First-principles data

orthorhombic Fr2LiAlAs2 in #72 by r2SCAN+rVV10 -> mean Bader charge on francium atoms 0.68 e, mean Bader charge on lithium atoms 0.87 e, mean Bader charge on aluminum atoms 1.96 e, mean Bader charge on arsenic atoms -2.10 e
tetragonal VCoNiZn in #99 by DFT-r2SCAN -> mean Bader charge on vanadium atoms 1.03 e, mean Bader charge on cobalt atoms -0.53 e, mean Bader charge on nickel atoms -0.60 e, mean Bader charge on zinc atoms 0.10 e
orthorhombic yttrium monosilicide in #63 by DFT-r2SCAN -> mean Bader charge on yttrium atoms 1.49 e, mean Bader charge on silicon atoms -1.49 e
monoclinic V2RhGe in #11 by DFT-r2SCAN -> mean Bader charge on vanadium atoms 0.80 e, mean Bader charge on rhodium atoms -1.08 e, mean Bader charge on germanium atoms -0.52 e
orthorhombic SrLaIr2Ge4 in #38 by DFT-r2SCAN -> mean Bader charge on strontium atoms 1.40 e, mean Bader charge on lanthanum atoms 1.59 e, mean Bader charge on iridium atoms -1.23 e, mean Bader charge on germanium atoms -0.13 e
orthorhombic LaPdAg2 in #63 by DFT-r2SCAN -> mean Bader charge on lanthanum atoms 1.56 e, mean Bader charge on palladium atoms -0.70 e, mean Bader charge on silver atoms -0.43 e
kyanite-type Al2GeO5 by DFT-r2SCAN -> mean Bader charge on aluminum atoms 2.60 e, mean Bader charge on germanium atoms 2.51 e, mean Bader charge on oxygen atoms -1.54 e
SrMn2P4 in I4/mmm by DFT-r2SCAN -> mean Bader charge on strontium atoms 1.48 e, mean Bader charge on manganese atoms 0.56 e, mean Bader charge on phosphorus atoms -0.65 e
hexagonal Ti6PdSn2 in #189 by DFT-r2SCAN -> mean Bader charge on titanium atoms 1.00 e, mean Bader charge on palladium atoms -2.42 e, mean Bader charge on tin atoms -1.78 e
monoclinic ZnMoO4·H2O in #15 by DFT-r2SCAN -> mean Bader charge on zinc atoms 1.46 e, mean Bader charge on molybdenum atoms 2.73 e, mean Bader charge on oxygen atoms -1.09 e, mean Bader charge on hydrogen atoms 0.64 e
orthorhombic TaNbCo in #69 by DFT-r2SCAN -> mean Bader charge on tantalum atoms 0.59 e, mean Bader charge on niobium atoms 0.67 e, mean Bader charge on cobalt atoms -1.25 e
CrNpOS2 in C2/m by DFT-r2SCAN -> mean Bader charge on chromium atoms 1.46 e, mean Bader charge on neptunium atoms 2.04 e, mean Bader charge on oxygen atoms -1.31 e, mean Bader charge on sulfur atoms -1.10 e
tetragonal Sr4Hf3O10 in #139 by DFT-r2SCAN -> mean Bader charge on strontium atoms 1.62 e, mean Bader charge on hafnium atoms 2.67 e, mean Bader charge on oxygen atoms -1.45 e
Ti7Pd in I4/mmm by DFT-r2SCAN -> mean Bader charge on titanium atoms 0.33 e, mean Bader charge on palladium atoms -2.30 e
orthorhombic Y2Ir2Ga in #71 by DFT-r2SCAN -> mean Bader charge on yttrium atoms 1.70 e, mean Bader charge on iridium atoms -1.76 e, mean Bader charge on gallium atoms 0.11 e
orthorhombic La2Pd4In3 in #64 by DFT-r2SCAN -> mean Bader charge on lanthanum atoms 1.49 e, mean Bader charge on palladium atoms -0.87 e, mean Bader charge on indium atoms 0.18 e
monoclinic Mg4Sc3S8 in #12 by DFT-r2SCAN -> mean Bader charge on magnesium atoms 1.71 e, mean Bader charge on scandium atoms 1.81 e, mean Bader charge on sulfur atoms -1.53 e
hexagonal molybdenum digermanide in #180 by DFT-r2SCAN -> mean Bader charge on molybdenum atoms 0.39 e, mean Bader charge on germanium atoms -0.20 e
orthorhombic Sr3Pd3Ga2 in #62 by DFT-r2SCAN -> mean Bader charge on strontium atoms 1.33 e, mean Bader charge on palladium atoms -1.24 e, mean Bader charge on gallium atoms -0.14 e
monoclinic Au2ZnGa8 in #12 by DFT-r2SCAN -> mean Bader charge on gold atoms -0.75 e, mean Bader charge on zinc atoms 0.34 e, mean Bader charge on gallium atoms 0.15 e
monoclinic Y2Pd3Ge2 in #12 by DFT-r2SCAN -> mean Bader charge on yttrium atoms 1.70 e, mean Bader charge on palladium atoms -0.78 e, mean Bader charge on germanium atoms -0.54 e
monoclinic MnSi3P3 in #4 by DFT-r2SCAN -> mean Bader charge on manganese atoms 0.51 e, mean Bader charge on silicon atoms 1.27 e, mean Bader charge on phosphorus atoms -1.44 e
orthorhombic C7H14INaO6 in #20 by r2SCAN+rVV10 -> mean Bader charge on sodium atoms 0.89 e, mean Bader charge on hydrogen atoms 0.20 e, mean Bader charge on carbon atoms 0.57 e, mean Bader charge on oxygen atoms -1.17 e, mean Bader charge on iodine atoms -0.66 e
La2Pd4Cu3 in Cmce by DFT-r2SCAN -> mean Bader charge on lanthanum atoms 1.51 e, mean Bader charge on palladium atoms -0.68 e, mean Bader charge on copper atoms -0.10 e
Ga3Ge in P63/mmc by DFT-r2SCAN -> mean Bader charge on gallium atoms 0.08 e, mean Bader charge on germanium atoms -0.24 e
orthorhombic BaAgO2 in #63 by DFT-r2SCAN -> mean Bader charge on silver atoms 0.81 e, mean Bader charge on barium atoms 1.54 e, mean Bader charge on oxygen atoms -1.17 e
triclinic SrSb2F12 in #2 by r2SCAN+rVV10 -> mean Bader charge on strontium atoms 1.79 e, mean Bader charge on antimony atoms 3.40 e, mean Bader charge on fluorine atoms -0.71 e
BaSrCuGe2Si in Fmmm by DFT-r2SCAN -> mean Bader charge on barium atoms 1.22 e, mean Bader charge on strontium atoms 1.40 e, mean Bader charge on copper atoms -0.40 e, mean Bader charge on germanium atoms -0.82 e, mean Bader charge on silicon atoms -0.58 e
monoclinic CsK2AlF6 in #14 by DFT-r2SCAN -> mean Bader charge on cesium atoms 0.93 e, mean Bader charge on potassium atoms 0.90 e, mean Bader charge on aluminum atoms 2.64 e, mean Bader charge on fluorine atoms -0.89 e
C17H14N2O3 in P-1 by r2SCAN+rVV10 -> mean Bader charge on carbon atoms 0.24 e, mean Bader charge on hydrogen atoms 0.16 e, mean Bader charge on oxygen atoms -1.24 e, mean Bader charge on nitrogen atoms -1.33 e
rhombohedral Mg4Pd5Sn6 in #160 by DFT-r2SCAN -> mean Bader charge on magnesium atoms 1.58 e, mean Bader charge on palladium atoms -1.41 e, mean Bader charge on tin atoms 0.12 e
rhombohedral LaNi2Si in #166 by DFT-r2SCAN -> mean Bader charge on lanthanum atoms 1.43 e, mean Bader charge on nickel atoms -0.64 e, mean Bader charge on silicon atoms -0.15 e